Calculated properties

| Crystal | Space group | Functional | Result |
|---|---|---|---|
| monoclinic PdRu₆ | C2/m, monoclinic | r2SCAN meta-GGA | volume of the unit cell 192.2 Å³; number of atoms in the cell 14 |
| monoclinic Be₂Sn₂PAs₃ | C2, monoclinic | MACE-MPA-0 (machine-learned potential) | volume of the unit cell 351.0 Å³; number of formula units Z 2; volume per atom 21.94 Å³ |
| TiGaAl2Sb4 | P-4m2 | PET-OMat-S (machine-learned potential) | volume of the unit cell 245.4 Å³; number of atoms in the cell 8 |
| orthorhombic BaYCuTe₃ | Cmcm, orthorhombic | r²SCAN+rVV10 | volume of the unit cell 740.9 Å³; number of formula units Z 4 |
| monoclinic Pb₄IBr₇ | Cm, monoclinic | r2SCAN meta-GGA | volume of the unit cell 918.4 Å³; number of formula units Z 2; volume per atom 38.27 Å³ |
| cubic SrHF | F-43m, cubic | GGA-PBEsol | volume of the unit cell (Z = 4) 192.3 Å³ |
| trigonal PbAl₂SnO₆ | P-3m1, trigonal | PBE+D3(BJ) | volume of the unit cell 122.3 Å³; number of atoms in the cell 10; volume per atom 12.23 Å³ |
| tetragonal RuCoAl₂ | P4/mmm, tetragonal | r2SCAN meta-GGA | volume of the unit cell 49.36 Å³; number of formula units Z 1 |
| hexagonal NaAu₅In₆ | P6/mmm, hexagonal | r2SCAN meta-GGA | volume of the unit cell (Z = 1) 274.8 Å³; volume per atom 22.90 Å³ |
| InGaAsSb | R3m | GGA-PBE | volume of the unit cell (hexagonal axes) 356.3 Å³; number of formula units Z 3 |
| orthorhombic BaSrZn₂O₄ | Amm2, orthorhombic | WC | volume of the unit cell 231.9 Å³; number of formula units Z 2 |
| half-Heusler TiNiGe | - | PET-OMat-S (machine-learned potential) | volume of the unit cell 181.5 Å³; number of atoms in the cell 12; volume per atom 15.12 Å³ |